Simulation summary

compound, space group, case, theory, result
I4/mmm Ca4P2O (001) on a F-43m CdSe (110) substrate, -, -, r²SCAN+rVV10 with HSE06 band edges, valence offset (film less substrate) 0.67 eV; conduction offset (film less substrate) 1.31 eV
LaMnGe, #129, -, DFT (PBEsol), current weighted mean free path at 300 K 4.3 nm; size of the currents spin polarisation 0.0 %
TaW2MnB4, #25, -, r2SCAN meta-GGA, states at Fermi level with spin-orbit coupling 0.29 per eV per atom; cohesive energy with spin-orbit coupling 6.85 eV/atom
Ni2PdAs, #63, -, r2SCAN meta-GGA, interband ε2 (3 eV) 12; interband ε2 (5 eV) 6.4
GaSbO4, Cmmm, temperature: 300, r2SCAN meta-GGA, lattice thermal conductivity in its best direction at 300 K by the Boltzmann equation in r2SCAN 44.78 W/(m K); mean lattice thermal conductivity with one isotope of each element at 300 K by the Boltzmann equation in r2SCAN 33.51 W/(m K); share of the heat-carrying phonons' scattering that is by four-phonon collisions at 300 K by the Boltzmann equation in r2SCAN 4.2 %; free path beyond which half of the heat is carried at 300 K by the Boltzmann equation in r2SCAN 60.3 nm; lattice thermal conductivity along a at 300 K by the Boltzmann equation in r2SCAN 19.28 W/(m K); lattice thermal conductivity along b at 300 K by the Boltzmann equation in r2SCAN 35.17 W/(m K)
LiSiNO, #160, -, PET-OMat-S (machine-learned potential), bulk modulus 120 GPa
AgNiP, #139, -, r2SCAN meta-GGA, "density of states within about 0.2 eV of the Fermi level 0.600 states/eV per atom; Drude plasma energy (mean over directions) 3.578 eV; Drude plasma energy (in the basal plane) 4.162 eV; Drude plasma energy (along c) 1.941 eV; resistivity times mean free path, ρλ (mean over directions) 14.76 10⁻¹⁶ Ω m²; resistivity times mean free path, ρλ (in the basal plane) 11.29 10⁻¹⁶ Ω m²"
CsNO3 (caesium nitrate), #59, -, HSE06 hybrid DFT, theoretical band gap 5.21 eV
Sn6SiO8, #186, -, r2SCAN meta-GGA, electron mass (in the ab plane) 0.46 m_e; electron mass (along c) 0.55 m_e
Fe(TeO3)F, #14, -, r²SCAN+U, bulk modulus 69 GPa
Ca3SbP, #221, -, DD-RSH-CAM with spin-orbit coupling, theoretical band gap 1.14 eV
C13H16F3NO, #2, -, HSE06 hybrid DFT, theoretical least direct gap 4.95 eV; theoretical band gap with spin-orbit coupling 4.95 eV